MnCo₇ intermetallic in I4/mmm, no. 139; r²SCAN; magnetic moment 16.68 μB/formula unit
cadmium silver vanadium sulfide (CdAg₂VS₄) in I4̄, no. 82; PBEsol+SOC (remark: another spin order may be lower); magnetic moment 1.00 μB/formula unit
Ru₂GaAl₂ intermetallic in I4/mmm, no. 139; r²SCAN; magnetic moment 0.00 μB/formula unit
CuIn₂Ge₂N₅ in Cmc2₁, no. 36; r²SCAN; magnetic moment 0.00 μB/formula unit